Calculated properties

monoclinic Au8InGe2 (space group No. 12) by r2SCAN meta-GGA => interband ε2 (0.5 eV) 134, interband ε2 (0.75 eV) 90, interband ε2 (1 eV) 69, interband ε2 (1.25 eV) 51, interband ε2 (1.5 eV) 35, interband ε2 (2 eV) 21
rhombohedral BiHfTe (space group No. 166) by r²SCAN+rVV10 => interband ε2 (0.5 eV) 12, interband ε2 (0.75 eV) 18, interband ε2 (1 eV) 33, interband ε2 (1.25 eV) 21, interband ε2 (1.5 eV) 15, interband ε2 (2 eV) 14
orthorhombic Sr6Au5As (space group No. 71) by r2SCAN meta-GGA => interband ε2 (0.5 eV) 60, interband ε2 (0.75 eV) 27, interband ε2 (1 eV) 14, interband ε2 (1.25 eV) 12, interband ε2 (1.5 eV) 11, interband ε2 (2 eV) 9.4
cubic SrIn7 (space group No. 225) by r2SCAN meta-GGA => interband ε2 (0.5 eV) 133, interband ε2 (0.75 eV) 97, interband ε2 (1 eV) 63, interband ε2 (1.25 eV) 42, interband ε2 (1.5 eV) 31, interband ε2 (2 eV) 13
Sc7SiS5 (space group Cmcm) by r2SCAN meta-GGA => interband ε2 (3 eV) 4.8, interband ε2 (5 eV) 5.8
tetragonal ScNb2Pd9 (space group No. 139) by r2SCAN meta-GGA => interband ε2 (0.5 eV) 29, interband ε2 (0.75 eV) 32, interband ε2 (1 eV) 21, interband ε2 (1.25 eV) 25, interband ε2 (1.5 eV) 31, interband ε2 (2 eV) 28
trigonal ZrTiCS (space group No. 164) by r2SCAN meta-GGA => interband ε2 (0.5 eV) 61, interband ε2 (0.75 eV) 47, interband ε2 (1 eV) 36, interband ε2 (1.25 eV) 28, interband ε2 (1.5 eV) 16, interband ε2 (2 eV) 13
rhombohedral Sc2ZrC2 (space group No. 166) by r2SCAN meta-GGA => interband ε2 (0.5 eV) 24, interband ε2 (0.75 eV) 15, interband ε2 (1 eV) 14, interband ε2 (1.25 eV) 12, interband ε2 (1.5 eV) 9.7, interband ε2 (2 eV) 7.3
orthorhombic Zr4In (space group No. 74) by r2SCAN meta-GGA => interband ε2 (0.5 eV) 106, interband ε2 (0.75 eV) 59, interband ε2 (1 eV) 45, interband ε2 (1.25 eV) 34, interband ε2 (1.5 eV) 27, interband ε2 (2 eV) 23
orthorhombic Ba2Ir3Al9 (space group No. 63) by r2SCAN meta-GGA => interband ε2 (3 eV) 17, interband ε2 (5 eV) 9.6
tetragonal ScPt7P2 (space group No. 139) by r2SCAN meta-GGA => interband ε2 (3 eV) 18, interband ε2 (5 eV) 10
monoclinic MgAg4Sn (space group No. 12) by r2SCAN meta-GGA => interband ε2 (0.5 eV) 61, interband ε2 (0.75 eV) 52, interband ε2 (1 eV) 52, interband ε2 (1.25 eV) 41, interband ε2 (1.5 eV) 34, interband ε2 (2 eV) 16
SrPd3P (space group P4/nmm) by r2SCAN meta-GGA => interband ε2 (3 eV) 10, interband ε2 (5 eV) 4.5
cubic V2MnRu (space group No. 225) by r2SCAN meta-GGA => interband ε2 (3 eV) 19, interband ε2 (5 eV) 10
YFe3Ga2 (space group P6/mmm) by r2SCAN meta-GGA => interband ε2 (3 eV) 12, interband ε2 (5 eV) 7.7
rhombohedral W7Co6 (space group No. 166) by r2SCAN meta-GGA => interband ε2 (0.5 eV) 116, interband ε2 (0.75 eV) 85, interband ε2 (1 eV) 61, interband ε2 (1.25 eV) 59, interband ε2 (1.5 eV) 50, interband ε2 (2 eV) 31
trigonal Sr3CrV2O9 (space group No. 164) by r²SCAN+U => interband ε2 (3 eV) 4.6, interband ε2 (5 eV) 3.5
trigonal ZrCu8In3 (space group No. 156) by r2SCAN meta-GGA => interband ε2 (3 eV) 11, interband ε2 (5 eV) 7.0
monoclinic MgPtGa6 (space group No. 12) by r2SCAN meta-GGA => interband ε2 (3 eV) 15, interband ε2 (5 eV) 4.4
SrAu4 (space group C2/m) by r2SCAN meta-GGA => interband ε2 (3 eV) 6.7, interband ε2 (5 eV) 5.4
tetragonal Rb3Sb2OCl10 (space group No. 139) by r²SCAN+rVV10 => interband ε2 (3 eV) 0.49, interband ε2 (5 eV) 0.89
tetragonal InSn2Te4 (space group No. 122) by r²SCAN+rVV10 => interband ε2 (0.5 eV) 3.5, interband ε2 (0.75 eV) 2.3, interband ε2 (1 eV) 4.1, interband ε2 (1.25 eV) 11, interband ε2 (1.5 eV) 16, interband ε2 (2 eV) 14
tetragonal Ca2Pt4GeSi3 (space group No. 115) by r2SCAN meta-GGA => interband ε2 (3 eV) 6.7, interband ε2 (5 eV) 6.4
tetragonal Mg4Ag5Sn (space group No. 123) by r2SCAN meta-GGA => interband ε2 (0.5 eV) 128, interband ε2 (0.75 eV) 64, interband ε2 (1 eV) 32, interband ε2 (1.25 eV) 26, interband ε2 (1.5 eV) 30, interband ε2 (2 eV) 21
tetragonal La2Ni4CuAs3 (space group No. 115) by r2SCAN meta-GGA => interband ε2 (0.5 eV) 67, interband ε2 (0.75 eV) 31, interband ε2 (1 eV) 22, interband ε2 (1.25 eV) 21, interband ε2 (1.5 eV) 20, interband ε2 (2 eV) 15
tetragonal Ca2RuO4 (space group No. 139) by r2SCAN meta-GGA => interband ε2 (3 eV) 2.3, interband ε2 (5 eV) 2.8
rhombohedral Sc3ZrAu4 (space group No. 166) by r2SCAN meta-GGA => interband ε2 (0.5 eV) 76, interband ε2 (0.75 eV) 38, interband ε2 (1 eV) 17, interband ε2 (1.25 eV) 11, interband ε2 (1.5 eV) 9.1, interband ε2 (2 eV) 6.2
orthorhombic La3Pd2Cu9 (space group No. 71) by r2SCAN meta-GGA => interband ε2 (3 eV) 12, interband ε2 (5 eV) 6.0
tetragonal Zr2Ni2Rh (space group No. 127) by r2SCAN meta-GGA => interband ε2 (0.5 eV) 83, interband ε2 (0.75 eV) 40, interband ε2 (1 eV) 34, interband ε2 (1.25 eV) 32, interband ε2 (1.5 eV) 29, interband ε2 (2 eV) 17
monoclinic La2RuZn6 (space group No. 12) by r2SCAN meta-GGA => interband ε2 (0.5 eV) 56, interband ε2 (0.75 eV) 51, interband ε2 (1 eV) 40, interband ε2 (1.25 eV) 36, interband ε2 (1.5 eV) 32, interband ε2 (2 eV) 21
monoclinic In2Hf3Se6 (space group No. 12) by r²SCAN+rVV10 => interband ε2 (0.5 eV) 12, interband ε2 (0.75 eV) 4.9, interband ε2 (1 eV) 2.3, interband ε2 (1.25 eV) 1.3, interband ε2 (1.5 eV) 1.3, interband ε2 (2 eV) 3.7
tetragonal Sc2IrZn (space group No. 123) by r2SCAN meta-GGA => interband ε2 (0.5 eV) 61, interband ε2 (0.75 eV) 38, interband ε2 (1 eV) 21, interband ε2 (1.25 eV) 21, interband ε2 (1.5 eV) 21, interband ε2 (2 eV) 14